DFT results

LiSrB3S6 (Cc), holes | HSE06 + spin-orbit coupling | (PF/τ)_max (300 K): 8.2 ×10¹⁰ W/(m K² s) | (PF/τ)_max (600 K): 9.2 ×10¹⁰ W/(m K² s) | (PF/τ)_max (900 K): 9.3 ×10¹⁰ W/(m K² s)
Cu2MnAlTe4 (I-42m) | r2SCAN+rVV10 | plasma frequency: 2.53 eV | √⟨v_F²⟩: 4.29 ×10⁵ m/s | bulk resistivity × electron mean free path: 36.6 ×10⁻¹⁶ Ω m² | lowest free-carrier plasma energy: 2.46 eV | max. plasma freq.: 2.56 eV | resistivity–mean free path product along the best axis: 35.5 ×10⁻¹⁶ Ω m²
a-S0.38Ge0.32Te0.18Se0.12 | r2SCAN+rVV10 (remark: a learned potential made the glass; its conductivities tend to be high) | Cahill-Pohl minimum thermal conductivity at 300 K: 0.30 W/m-K | glass-limit thermal conductivity from Cahill's formula for T ≫ Θ_D: 0.31 W/m-K | v_L: 2.50 km s⁻¹ | shear sound velocity: 1.41 km s⁻¹
Ba7Zr(BO3)6 (R-3), substitutional lanthanum impurity at the barium site (La(Ba)), site 3a: 0 0 0 | r2SCAN with HSE06 band edges (remark: further charges may be stable) | free-to-bound emission linewidth at 300 K (hole capture in charge state 0): 0.75 eV
Ag2Mo3Te3O16 (C2) | r²SCAN | CBM effective mass: 2.40 mₑ
Ti5Nb5Sb6 (Amm2) | r²SCAN | Ti 3d electron count per atom (filled states): 3.1 | occupied Ti 3d band center relative to the Fermi level: -1.85 eV | Nb 4d electron count per atom (filled states): 4.4 | occupied Nb 4d band center relative to the Fermi level: -2.20 eV | Sb 5s electron count per atom (filled states): 1.5 | occupied Sb 5s band center relative to the Fermi level: -10.80 eV
Mg3Au2Ag (P4/mmm), in the Mg3Ir2Ag lattice | r2SCAN+rVV10 | D(E) averaged from about 0.2 eV below to about 0.2 eV above E_F: 0.238 states/eV per atom
TaVSi (P4/nmm) | r²SCAN | maximum ρλ over the transport axes: 14.1 ×10⁻¹⁶ Ω m²
cubic TaC(100) on a cubic BP(100) substrate | r2SCAN+rVV10 with HSE06 band edges (remark: this method failed a lab check: a barrier's change between two metals on one substrate) | n-type SBH: 1.22 eV | p-type SBH: 0.73 eV
Ba2CaSnSe4 (P2/m) | r2SCAN+rVV10 | convex hull distance ΔE_hull: 75 meV atom⁻¹ | cohesive energy of the solid: 4.46 eV per atom | crystal density: 4.99 g cm⁻³ | formation energy with SOC: -1.837 eV per atom
SrCaMgSbAs (Cmc21) | r2SCAN+rVV10 and r2SCAN | position of the strongest Raman peak: 100 cm^-1 | integrated intensity of the strongest Raman line as a percentage of the total: 16 | Raman efficiency of the strongest peak: 490 ×10⁻⁹ per cm per sr | total Raman scattering efficiency S: 3000 ×10⁻⁹ per cm per sr | average electronic contribution to the dielectric constant: 8.32
HfP2 (Pnma) | r²SCAN | DOS(E_F): 0.11 per eV per atom
LiCr2AsO6 (R3) | r2SCAN+U | valence band edge splitting ΔE_v between spin channels: 1.46 eV | E_CBM(opposite spin) − E_CBM: 0.45 eV
amorphous Fe0.65P0.18Sc0.11C0.06 alloy | r²SCAN (remark: a learned potential made the glass) | mass per unit volume: 6.205 g cm⁻³ | energy of formation: -0.186 eV per atom
BaMo2O4(PO4)2 (P2_1/c) | r²SCAN | incompressibility: 63 GPa
Eu3InO (Pm-3m), dilute Si impurity | r2SCAN+rVV10 (remark: it replaces In) | dissolution enthalpy under solute-saturated conditions: 0.14 eV | solute-induced volume change: -10.4 Å³ per solute atom | solute magnetic moment: -0.2 μ_B
HgCdO2 (C2/m), holes | r2SCAN + spin-orbit coupling (remark: The undoped crystal's own electrons and holes change the coefficient by 10 μV/K or more up to 10¹⁸ per cm³ at 900 K, and the second set's often at heavier doping and lower temperature too. Those values hang on the gap, and on giving electrons and holes the same relaxation time. r2SCAN usually makes a gap too narrow. HSE06 gives these bands a gap of 1.97 eV) | absolute Seebeck coefficient S(T = 300 K) at doping level N = 1e+18 cm⁻³: 712 μV/K | absolute Seebeck coefficient S(T = 300 K) at doping level N = 1e+19 cm⁻³: 515 μV/K | absolute Seebeck coefficient S(T = 300 K) at doping level N = 1e+20 cm⁻³: 321 μV/K | absolute Seebeck coefficient S(T = 300 K) at doping level N = 1e+21 cm⁻³: 148 μV/K
CaLaPd (I4mm) | HSE06 | D(E) averaged from about 0.2 eV below to about 0.2 eV above E_F: 0.784 states/eV per atom | avg. Fermi velocity v_F: 3.950 10⁵ m/s
RbScSnBr6 (P312) | r2SCAN+rVV10 | abs(C_Q) for Sc: 1.56 MHz | max. NQR freq. (Sc): 0.333 MHz | zz component of the Sn electric-field-gradient tensor in its principal axis system: 1.16 ×10²¹ V/m² | EFG asymmetry parameter η at the Sn site: 0.00 | zz component of the Br electric-field-gradient tensor in its principal axis system: -12.8 ×10²¹ V/m² | EFG asymmetry parameter η at the Br site: 0.44
Rb2MgMnF6 (P4/mmm), +1% biaxial strain in the (001) plane | PBEsol+U (remark: not the ground state) | largest atomic spin magnetic moment: 4.685 μ_B
Cu3P4S3Br3 (Pnma), substitutional selenium impurity at the bromine site (Se(Br)), 8d site (0.2, 0.05, 0.84) | r2SCAN with HSE06 band edges (remark: further charges may be stable) | PL FWHM (300 K, electron capture, initial charge 0): 0.26 eV
Pb2B2O5 (P1) | r²SCAN (remark: signs depend on the cell's orientation) | clamped-ion electro-optic coefficient r51: -0.56 pm/V | clamped-ion electro-optic coefficient r23: 0.14 pm/V | clamped-ion electro-optic coefficient r63: -0.42 pm/V | clamped-ion electro-optic coefficient r11: 0.15 pm/V | clamped-ion electro-optic coefficient r21: 0.29 pm/V | clamped-ion electro-optic coefficient r52: -0.39 pm/V
CoPd5 (P-62m), +2.25% biaxial strain in the (10-10) plane, other dimensions held | LDA | D(E) averaged from about 0.2 eV below to about 0.2 eV above E_F: 1.535 states/eV per atom | degree of spin polarisation around E_F: -68.28 % | largest atomic spin magnetic moment: 2.134 μ_B
LiZnGaF6 (P4_2nm) | r²SCAN | conduction-band effective mass parallel to the ab plane: 0.56 mₑ | electron effective mass m_e* along the c direction: 0.53 mₑ
Cs4Pu3Si4O17 (C2/m) | r²SCAN | saturation magnetization: 0.24 T
Rb2TlAlO4 (I-4) | r²SCAN | hole effective mass in the ab plane: 7.3 mₑ
MgInGaSe4 (I-4), conduction electrons | r2SCAN + spin-orbit coupling | absolute Seebeck coefficient S(T = 600 K) at doping level N = 1e+18 cm⁻³: -388 μV/K | absolute Seebeck coefficient S(T = 600 K) at doping level N = 1e+19 cm⁻³: -200 μV/K | absolute Seebeck coefficient S(T = 600 K) at doping level N = 1e+20 cm⁻³: -66 μV/K
Y2AgAu (P4/mmm) | r²SCAN | Fermi-level DOS including spin-orbit effects: 0.55 per eV per atom
HfZr4O (C2/c) | r²SCAN | mean atoms-in-molecules (AIM) charge on Hf: -0.47 e | mean atoms-in-molecules (AIM) charge on Zr: 0.49 e | mean atoms-in-molecules (AIM) charge on O: -1.50 e
C4H6N2O6 (P-1) | r2SCAN+rVV10 | elastic tensor component C44: 21.2 GPa | elastic tensor component C55: 12.2 GPa | elastic tensor component C66: 9.5 GPa | elastic tensor component C14: -1.4 GPa | elastic tensor component C15: -1.7 GPa | elastic tensor component C16: -7.0 GPa
La5PTe5 (C2/m) | r2SCAN+rVV10 | mean Bader atomic volume of lanthanum: 23.9 Å³ | mean Bader atomic volume of phosphorus: 35.8 Å³ | mean Bader atomic volume of tellurium: 46.1 Å³
2H-AlN, boron-vacancy pair (B(Al)–V(Al)) | HSE06 (remark: B_Al–v_Al can rearrange into a lower defect; v_Al can rearrange into a lower defect) | E_bind for E_F at midgap (isolated defects minus complex): 0.45 eV | E_bind for E_F at the CBM (isolated defects minus complex): 0.31 eV | E_bind for neutral pair from neutral constituents (isolated defects minus complex): 0.51 eV